Formula & Space group & Functional & Result \\
\hline
Cd₅HgS₃Se₃ & P3m1 & PET-OMat-S+D3(BJ) (machine-learned potential) & conventional cell volume (Z = 1) 324.3 Å³ \\
D022 vanadium trialuminide & - & GGA-PBEsol & cell volume (Z = 2) 115.0 Å³; volume per atom 14.38 Å³ \\
Y4Ni2Zn3 & P2/m & r2SCAN meta-GGA & cell volume 184.9 Å³; number of formula units Z 1 \\
AlGa₂SbTe₆ & P1̄ & r²SCAN+rVV10 & unit cell volume (Z = 4) 1311 Å³ \\
Zn₂CaP₂ & P3̄m1 & DFT-LDA & unit cell volume 89.30 Å³; number of formula units Z 1; volume per atom 17.86 Å³ \\
TiRuCN & P3m1 & GGA-PBEsol & cell volume 39.23 Å³; number of formula units Z 1 \\
ZnPt₂Sc₃ & P4/mmm & DFT-LDA & unit cell volume 101.9 Å³; number of atoms in the cell 6 \\
vanadium trioxide & Fddd & r2SCAN meta-GGA & unit cell volume (80 atoms) 824.0 Å³ \\